{"formula": "LiHgNpCl6", "sg": "P312", "xc": "r2SCAN+rVV10", "volume of the unit cell (Z = 1) [Å³]": 226.2, "volume per atom [Å³]": 25.13}
{"formula": "Li2BaCaSb2", "sg": "P-3m1", "xc": "r2SCAN+SOC", "volume of the unit cell [Å³]": 168.0, "number of formula units Z": 1, "volume per atom [Å³]": 28.01}
{"formula": "LaBiAl2O6", "sg": "P4/mmm", "xc": "DFT (PBEsol)", "volume of the unit cell (Z = 1) [Å³]": 106.5, "volume per atom [Å³]": 10.65}
{"formula": "KAlSi", "sg": "P4/nmm", "xc": "r2SCAN meta-GGA", "volume of the unit cell [Å³]": 149.3, "number of formula units Z": 2}
{"formula": "strontium aluminate", "sg": "Pnma", "xc": "SevenNet-0 (machine-learned potential)", "volume of the unit cell (28 atoms) [Å³]": 293.3, "volume per atom [Å³]": 10.47}
{"formula": "Y2RhSbO7", "sg": "Imma", "xc": "r2SCAN meta-GGA", "volume of the unit cell (Z = 4) [Å³]": 537.2}
{"formula": "NiMoH6", "sg": "R-3m", "xc": "SOGGA", "volume of the unit cell (hexagonal axes) [Å³]": 132.6, "number of atoms in the cell": 24, "volume per atom [Å³]": 5.525}
{"formula": "MgCd3TeSe3", "sg": "R3m", "xc": "HSE06 hybrid DFT", "volume of the unit cell (hexagonal axes) [Å³]": 716.5, "number of atoms in the cell": 24, "volume per atom [Å³]": 29.85}
{"formula": "titanium", "sg": "P6/mmm", "xc": "r2SCAN meta-GGA", "volume of the unit cell (3 atoms) [Å³]": 51.05, "volume per atom [Å³]": 17.02}
{"formula": "Ba2Sc2O5", "sg": "P4/mmm", "xc": "r2SCAN meta-GGA", "volume of the unit cell (9 atoms) [Å³]": 141.9}
{"formula": "NiV(PO4)2", "sg": "P21/m", "xc": "r2SCAN+U", "volume of the unit cell [Å³]": 267.1, "number of formula units Z": 2}
{"formula": "HgInF5", "sg": "Cmcm", "xc": "HSE06 hybrid DFT", "volume of the unit cell [Å³]": 414.0, "number of atoms in the cell": 28}
{"formula": "Mn2Ni3Si3", "sg": "Pnma", "xc": "r2SCAN meta-GGA", "volume of the unit cell [Å³]": 390.7, "number of atoms in the cell": 32, "volume per atom [Å³]": 12.21}
{"formula": "Al6N2P3As", "sg": "P3m1", "xc": "DFT-LDA", "volume of the unit cell (Z = 1) [Å³]": 202.5}
{"formula": "CsNaZn2P2", "sg": "P-3m1", "xc": "DFT (PBEsol)", "volume of the unit cell [Å³]": 139.5, "number of formula units Z": 1}
{"formula": "Pb31TeSe32", "sg": "Cm", "xc": "HSEsol", "volume of the unit cell [Å³]": 3647, "number of formula units Z": 2}
{"formula": "Ge2STe", "sg": "Pm", "xc": "DFT-LDA", "volume of the unit cell (4 atoms) [Å³]": 93.85, "volume per atom [Å³]": 23.46}
{"formula": "Y3Pt4Si4", "sg": "Immm", "xc": "r2SCAN meta-GGA", "volume of the unit cell (Z = 2) [Å³]": 407.9}
{"formula": "HfNbF6", "sg": "Fm-3m", "xc": "MACE-MPA-0 (machine-learned potential)", "volume of the unit cell [Å³]": 615.8, "number of formula units Z": 4}
{"formula": "MnAt2", "sg": "C2/m", "xc": "r2SCAN+rVV10", "volume of the unit cell (Z = 2) [Å³]": 217.2}
{"formula": "HfSi3O8", "sg": "C2/m", "xc": "PET-OMat-S (machine-learned potential)", "volume of the unit cell (Z = 2) [Å³]": 218.4}
{"formula": "NaCuS", "sg": "P-6m2", "xc": "r2SCAN meta-GGA", "volume of the unit cell [Å³]": 53.79, "number of atoms in the cell": 3, "volume per atom [Å³]": 17.93}
{"formula": "beryllium nitride", "sg": "Pmma", "xc": "r2SCAN meta-GGA", "volume of the unit cell [Å³]": 66.70, "number of atoms in the cell": 10}
{"formula": "Na2AuCuTe2", "sg": "P-6m2", "xc": "DFT (PBEsol)", "volume of the unit cell (6 atoms) [Å³]": 149.7}
{"formula": "Eu3B2N4", "sg": "Immm", "xc": "r2SCAN meta-GGA", "volume of the unit cell [Å³]": 265.7, "number of atoms in the cell": 18, "volume per atom [Å³]": 14.76}
{"formula": "NaTl-type lithium aluminide", "xc": "PBE+D3(BJ)", "volume of the unit cell (Z = 8) [Å³]": 243.7, "volume per atom [Å³]": 15.23}
{"formula": "SnGe2O6", "sg": "C222", "xc": "SevenNet-0 (machine-learned potential)", "volume of the unit cell (Z = 2) [Å³]": 335.8}
{"formula": "HfCo3B2", "sg": "P6/mmm", "xc": "r2SCAN meta-GGA", "volume of the unit cell [Å³]": 60.18, "number of atoms in the cell": 6}
{"formula": "InGa2AlN2P2", "sg": "Pm", "xc": "PET-MAD-S 1.6 (machine-learned potential)", "volume of the unit cell (8 atoms) [Å³]": 131.1, "volume per atom [Å³]": 16.39}
{"formula": "MgSn3Zn2O6", "sg": "P3m1", "xc": "vdW-DF-cx", "volume of the unit cell [Å³]": 183.9, "number of formula units Z": 1}
{"formula": "YbAg3", "sg": "I4/mmm", "xc": "DFT (PBE)", "volume of the unit cell [Å³]": 166.4, "number of atoms in the cell": 8, "volume per atom [Å³]": 20.80}
{"formula": "BaSr2In3Sn3H3", "sg": "R3", "xc": "DFT (PBEsol)", "volume of the unit cell (hexagonal axes) [Å³]": 876.3, "number of atoms in the cell": 36}